| Compound | Space group | Case | Method | Remark | Result | expt. |
|---|---|---|---|---|---|---|
| rhombohedral Pb₂SbBr | R3̄m | - | DFT-HSE06 | - | theoretical smallest valence-to-conduction band separation at the same k-point 0.09 eV; theoretical SOC-corrected band gap 0.00 eV | - |
| rhombohedral ordered ZnSe₀.₅S₀.₅ | R3m | - | GW (G0W0 from r2SCAN) | - | theoretical smallest valence-to-conduction band separation at the same k-point 2.99 eV; Z factor at the valence band edge 0.79; quasiparticle residue at the bottom of the conduction band 0.81; theoretical SOC-corrected band gap 2.89 eV; theoretical minimum vertical band gap in the presence of SOC 2.89 eV | - |
| Ag2TeO4 | Pbam | - | DFT-HSE06 | - | theoretical smallest valence-to-conduction band separation at the same k-point 0.95 eV; theoretical SOC-corrected band gap 0.89 eV; theoretical minimum vertical band gap in the presence of SOC 0.94 eV | - |
| monoclinic LaSb₃Se₆ | P2₁/m | - | DFT-HSE06 | - | theoretical smallest valence-to-conduction band separation at the same k-point 1.28 eV; theoretical SOC-corrected band gap 1.09 eV; theoretical minimum vertical band gap in the presence of SOC 1.21 eV | - |
| rhombohedral KCePo₂ | R3̄m | - | DFT-HSE06 | - | theoretical smallest valence-to-conduction band separation at the same k-point 2.10 eV | - |
| SrMgF4 | P21 | - | BEEF-vdW | - | theoretical smallest valence-to-conduction band separation at the same k-point 6.88 eV | - |
| tetragonal NaLiHgO₂ | P4/nmm | - | DFT-HSE06 | - | theoretical smallest valence-to-conduction band separation at the same k-point 3.96 eV | - |
| CuAu-ordered GaSb₀.₅As₀.₅ | P4̄m2 | - | DFT-HSE06 | - | theoretical smallest valence-to-conduction band separation at the same k-point 0.66 eV; theoretical SOC-corrected band gap 0.46 eV; theoretical minimum vertical band gap in the presence of SOC 0.46 eV | GaSb0.5As0.5 (alloy, F-43m): band gap = 0.81 eV |
| CaSnF6 | R-3 | - | DFT-HSE06 | - | theoretical smallest valence-to-conduction band separation at the same k-point 8.15 eV; theoretical SOC-corrected band gap 8.14 eV; theoretical minimum vertical band gap in the presence of SOC 8.14 eV | - |
| triclinic C₈H₈N₂O₃ | P1̄ | - | r2SCAN+rVV10 | - | theoretical smallest valence-to-conduction band separation at the same k-point 3.39 eV | - |
| rhombohedral SiOS₃ | R3̄ | - | DFT-HSE06 | - | theoretical smallest valence-to-conduction band separation at the same k-point 3.35 eV | - |
| orthorhombic TlOCN | Ima2 | - | DFT-HSE06 | - | theoretical smallest valence-to-conduction band separation at the same k-point 3.45 eV | - |
| C16H11NO | P-1 | - | DFT-HSE06 | - | theoretical smallest valence-to-conduction band separation at the same k-point 2.90 eV; theoretical SOC-corrected band gap 2.87 eV | - |
| tetragonal Tl₄Mn₃Cl₁₀ | I4/mmm | - | DFT-HSE06 | - | theoretical smallest valence-to-conduction band separation at the same k-point 4.77 eV; theoretical SOC-corrected band gap 4.38 eV | - |
| orthorhombic Cs₂ZnGe₃Se₈ | P2₁2₁2₁ | structure from r2SCAN with the rVV10 vdW correction | LAK | - | theoretical smallest valence-to-conduction band separation at the same k-point 1.98 eV | band gap = 2.31 eV (orthorhombic) |
| orthorhombic vanadium(III) oxychloride | Pmmn | - | DFT-HSE06 | - | theoretical smallest valence-to-conduction band separation at the same k-point 3.12 eV | band gap = 2.0 eV |
| triclinic CuSbO₃F | P1̄ | - | DFT-HSE06 | - | theoretical smallest valence-to-conduction band separation at the same k-point 2.84 eV; theoretical SOC-corrected band gap 2.74 eV | - |
| orthorhombic TmHF₂ | Pnma | - | DFT-r2SCAN | 4f levels left out | theoretical smallest valence-to-conduction band separation at the same k-point 5.17 eV | - |
| tetragonal LaCm(PO₄)₂ | I4̄m2 | - | DFT-HSE06 | - | theoretical smallest valence-to-conduction band separation at the same k-point 7.05 eV; theoretical SOC-corrected band gap 6.11 eV | - |
| CmP3O9·3H2O | P-6 | - | DFT-HSE06 | - | theoretical smallest valence-to-conduction band separation at the same k-point 7.30 eV; theoretical SOC-corrected band gap 6.01 eV | - |
| Suzuki phase Na₆CdCl₈ | - | - | GW (G0W0 from r2SCAN) | - | theoretical smallest valence-to-conduction band separation at the same k-point 7.29 eV; Z factor at the valence band edge 0.81; quasiparticle residue at the bottom of the conduction band 0.86; theoretical SOC-corrected band gap 7.29 eV; theoretical minimum vertical band gap in the presence of SOC 7.29 eV | - |
| orthorhombic Cd₂NbSbO₇ | Imma | - | DFT-HSE06 | - | theoretical smallest valence-to-conduction band separation at the same k-point 3.85 eV | - |
| orthorhombic Cs₃TaO₄ | Pnma | - | DFT-HSE06 | - | theoretical smallest valence-to-conduction band separation at the same k-point 5.04 eV; theoretical SOC-corrected band gap 5.04 eV; volumetric mass density 5.21 g/cm^3; formation energy with respect to competing phases -121 meV/atom | - |
| orthorhombic strontium tantalum oxynitride | Pmc2₁ | - | DFT-HSE06 | - | theoretical smallest valence-to-conduction band separation at the same k-point 2.32 eV; theoretical SOC-corrected band gap 2.24 eV; theoretical minimum vertical band gap in the presence of SOC 2.27 eV | SrTaO2N (perovskite, I4/mcm): optical gap = 2.1 eV (powder, from absorption onset wavelength, diffuse reflectance) |